PBEsol gives MgLuPdAg [F-43m, cubic] a cell volume per atom of 18.7 Å3/atom.